Computed values

Compound	Space group	Theory	ρλ product along the least favorable axis [×10⁻¹⁶ Ω m²]
Y3PdIn3Si2	P-62m	r²SCAN	30.7
PdAg2Au3	Fddd	r²SCAN	13.2
PuPd6Au	P4/mmm	r²SCAN	22.2
Ir2InSi2	I4/mmm	r²SCAN	28.4
Cu3Co3Se8	R-3m	r²SCAN	22.5
PtAl2	Pnma	r²SCAN	15.5
WPd9Zn2	P4/mmm	r²SCAN	25.0
Ca2Cu3Ge5	Ibam	r²SCAN	40.7
Sr2NiGa2	C2/m	r²SCAN	46.6
ordered SrGa1.5Al0.5	Fmmm	r²SCAN	38.5